HSE06 gives a Te vacancy (V_Te) in LaSb3Te6 in P21/m, No. 11 (on the 2e position, fractional coordinates 0.13, 0.25, 0.48) (remark: further charges may be stable) a trap level Et − Ev (2+/0) of 0.43 eV and a trap depth Ec − Et (2+/0) of 0.40 eV.
HSE06 predicts that F substituting for O (F_O) in cubic pyrochlore yttrium digermanate (48f (0.42, 0.12, 0.12)) (remark: further charges may be stable) has a trap level Et − Ev (1+/1-) of 5.04 eV and a trap depth Ec − Et (1+/1-) of 0.15 eV.
DD-RSH-CAM predicts that Al substituting for Zr (Al_Zr) in Zr3O3N2 in Cmcm, No. 63 (on the 4c site with fractional coordinates (0, 0.19, 0.25)) (remark: further charges may be stable) has a trap level Et − Ev (0/1-) of 1.13 eV and a trap depth Ec − Et (0/1-) of 3.69 eV.
HSE06 predicts that Ca on Ga's site next to Ge on Ga's site in wurtzite GaN in P63mc has a trap level Et − Ev (1+/0) of 0.17 eV and a trap depth Ec − Et (1+/0) of 3.03 eV.
DD-RSH-CAM predicts that F vacancy in orthorhombic YF3 in Pnma (site 8d at 0.17 0.56 0.88) (remark: further charges may be stable) has a trap level Et − Ev (1+/0) of 9.91 eV, a trap depth Ec − Et (1+/0) of 3.64 eV, a trap level Et − Ev (0/1-) of 10.83 eV and a trap depth Ec − Et (0/1-) of 2.73 eV.
HSE06 gives C substituting for Sb (C_Sb) in Ti2Pd2AlSb in I-42d, No. 122 a trap level Et − Ev (1+/0) of 0.18 eV, a trap depth Ec − Et (1+/0) of 0.69 eV, a trap level Et − Ev (0/1-) of 0.40 eV and a trap depth Ec − Et (0/1-) of 0.46 eV.
r²SCAN+rVV10 with HSE06 band edges predicts that S vacancy in Dy4Te3S4 in C2/m (site 4g at 0 0.28 0) (remark: further charges may be stable; 4f levels left out) has a trap level Et − Ev (2+/1+) of 1.33 eV, a trap depth Ec − Et (2+/1+) of 0.74 eV, a trap level Et − Ev (1+/0) of 1.36 eV and a trap depth Ec − Et (1+/0) of 0.71 eV.
DD-RSH-CAM gives H at an interstitial site (H_i) in BaZr2F10 in C2/c, No. 15 a trap level Et − Ev (1+/1-) of 8.94 eV and a trap depth Ec − Et (1+/1-) of 3.33 eV.
PBE0 gives a La–F defect pair (La_Hf–F_i) in monoclinic hafnium dioxide (remark: the host may rearrange around La_Hf–F_i(0)) a trap level Et − Ev (0/2-) of 2.32 eV.
DD-RSH-CAM gives a Rh vacancy (V_Rh) in Hf2RhIrAs2 in Pm, No. 6 (crystallographic site 1a located at 0.19, 0, 0.56) a trap level Et − Ev (1+/0) of 0.48 eV and a trap depth Ec − Et (1+/0) of 0.00 eV.
DD-RSH-CAM predicts that Zr substituting for Sc (Zr_Sc) in KScO2 in R-3m, No. 166 (remark: further charges may be stable) has a trap level Et − Ev (1+/0) of 6.27 eV and a trap depth Ec − Et (1+/0) of 0.87 eV.
r²SCAN+rVV10 with HSE06 band edges predicts that interstitial Cd (Cd_i) in CsNiCl3-type caesium cadmium bromide (remark: further charges may be stable) has a trap level Et − Ev (2+/1+) of 2.32 eV, a trap depth Ec − Et (2+/1+) of 1.80 eV, a trap level Et − Ev (1+/0) of 2.64 eV and a trap depth Ec − Et (1+/0) of 1.48 eV.
r²SCAN with HSE06 band edges gives H at an interstitial site (H_i) in Ca2P2S6 in P21/c, No. 14 (remark: further charges may be stable) a trap level Et − Ev (1+/1-) of 2.34 eV and a trap depth Ec − Et (1+/1-) of 1.89 eV.
r²SCAN with HSE06 band edges gives interstitial Sr (Sr_i) in Ba2SrSeO6 in Fm-3m, No. 225 (remark: further charges may be stable) a trap level Et − Ev (2+/0) of 2.62 eV and a trap depth Ec − Et (2+/0) of 1.94 eV.
HSE06 predicts that K substituting for Ba (K_Ba) in BaAl2Te4 in P4/nbm, No. 125 (remark: further charges may be stable) has a trap level Et − Ev (0/1-) of 0.09 eV and a trap depth Ec − Et (0/1-) of 2.17 eV.
r²SCAN with HSE06 band edges predicts that interstitial O (O_i) in M-type lutetium orthotantalate in C2/c, No. 15 (remark: further charges may be stable) has a trap level Et − Ev (2+/1+) of 0.48 eV, a trap depth Ec − Et (2+/1+) of 5.24 eV, a trap level Et − Ev (1+/0) of 0.87 eV, a trap depth Ec − Et (1+/0) of 4.85 eV, a trap level Et − Ev (0/2-) of 2.80 eV and a trap depth Ec − Et (0/2-) of 2.92 eV.